DFT results

## a-Hf–Zr–La–O–N (15.2 at.% Hf, 14 at.% Zr, 9.8 at.% La, 36.6 at.% O and 24.4 at.% N)
r²SCAN+rVV10 results
remark: a learned potential made the glass; this method failed its lab check; its conductivities tend to be low
AF thermal conductivity at 600 K: 0.896 W/(m K)

## amorphous Sb14Te86
r²SCAN+rVV10 results
remark: a learned potential made the glass; this method failed its lab check; its conductivities tend to be low
AF thermal conductivity at 600 K: 0.150 W/(m K)